First-principles data

ScOs2SiC in Cmcm
functional: r2SCAN
volume of the conventional unit cell (20 atoms): 289.0 Å³

eta-AuSn4 in Ccce
functional: MACE-MPA-0 (machine-learned potential)
volume of the conventional unit cell: 524.1 Å³
number of formula units Z: 4

Pt4Ge3Si3 in P-6m2
functional: PBE
volume of the conventional unit cell: 173.2 Å³
number of atoms in the cell: 10
volume per atom: 17.32 Å³

AlPO4 in P2_1/c
functional: r2SCAN
volume of the conventional unit cell: 304.3 Å³
number of atoms in the cell: 24

RaV4O8 in C2/m
functional: r2SCAN+U
volume of the conventional unit cell (26 atoms): 390.3 Å³
volume per atom: 15.01 Å³

Ti4Ag7Au in I4mm
functional: PBEsol
volume of the conventional unit cell: 398.9 Å³
number of formula units Z: 2

GaAl5Sb6 in Cm
functional: PET-MAD-S 1.6 (machine-learned potential)
volume of the conventional unit cell (24 atoms): 706.9 Å³
volume per atom: 29.45 Å³

Co2S in Cmcm
functional: rev-vdW-DF2
volume of the conventional unit cell (12 atoms): 165.0 Å³

Nb5Ni2B5 in Cmcm
functional: r2SCAN
volume of the conventional unit cell: 535.7 Å³
number of atoms in the cell: 48

C10H18N2O8Zn in P21/c
functional: r2SCAN+rVV10
volume of the conventional unit cell: 703.6 Å³
number of formula units Z: 2

YSeF in P4/nmm
functional: r2SCAN+D3(BJ)
volume of the conventional unit cell: 104.8 Å³
number of atoms in the cell: 6

Zn3PbCd6S2Te8 in P1
functional: HSE06
volume of the conventional unit cell (20 atoms): 640.4 Å³

ZnS in P6_3/mmc
functional: r2SCAN
volume of the conventional unit cell: 79.40 Å³
number of atoms in the cell: 4
volume per atom: 19.85 Å³

Re2Si in Fddd
functional: r2SCAN
volume of the conventional unit cell (Z = 16): 653.3 Å³

Ta4C2N in R-3m
functional: r2SCAN
volume of the conventional unit cell (hexagonal axes): 256.4 Å³
number of atoms in the cell: 21
volume per atom: 12.21 Å³

CaIrIn in Pnma
functional: PBEsol
volume of the conventional unit cell: 256.1 Å³
number of atoms in the cell: 12

CsRb2Na3Sb2 in R-3m
functional: vdW-DF3-opt2
volume of the conventional unit cell (hexagonal axes, 24 atoms): 1009 Å³
volume per atom: 42.03 Å³

IrSn in Cmcm
functional: PET-OMat-S (machine-learned potential)
volume of the conventional unit cell (Z = 4): 159.3 Å³
volume per atom: 19.92 Å³

Cs3KV4N8 in P-4m2
functional: OFR2
volume of the conventional unit cell: 283.6 Å³
number of formula units Z: 1
volume per atom: 17.73 Å³

CaTi2In3Ga in Fmm2
functional: PBEsol
volume of the conventional unit cell: 572.1 Å³
number of atoms in the cell: 28

AlSb in P63/mmc
functional: r2SCAN-L
volume of the conventional unit cell: 93.45 Å³
number of atoms in the cell: 4

AlS in P-3m1
functional: HSE06+D3
volume of the conventional unit cell: 88.79 Å³
number of atoms in the cell: 4
volume per atom: 22.20 Å³

ZnZr3Ti2 in P4/mmm
functional: LDA
volume of the conventional unit cell (Z = 1): 110.5 Å³

La4Rh3Zn in Pmm2
functional: r2SCAN
volume of the conventional unit cell (Z = 1): 196.6 Å³
volume per atom: 24.57 Å³

BeZn2CdTe4 in P-42m
functional: PBEsol
volume of the conventional unit cell: 222.3 Å³
number of formula units Z: 1

TiNi3Ge2 in P6_3/mmc
functional: r2SCAN
volume of the conventional unit cell: 150.9 Å³
number of formula units Z: 2
volume per atom: 12.57 Å³

AgPtAs in F-43m
functional: HSE03+SOC
volume of the conventional unit cell: 230.1 Å³
number of formula units Z: 4

HfCoCuSn in F-43m
functional: r2SCAN
volume of the conventional unit cell: 246.4 Å³
number of atoms in the cell: 16

Pd
functional: SevenNet-0 (machine-learned potential)
volume of the conventional unit cell: 61.88 Å³
number of atoms in the cell: 4

BaPbTeO6 in P-6c2
functional: r2SCAN
volume of the conventional unit cell: 299.5 Å³
number of atoms in the cell: 18

Cs2LiSb in Cmcm
functional: revTPSS
volume of the conventional unit cell: 704.1 Å³
number of formula units Z: 4

HgS in R3m
functional: PET-OMAD-S (machine-learned potential)
volume of the conventional unit cell (hexagonal axes): 911.5 Å³
number of atoms in the cell: 36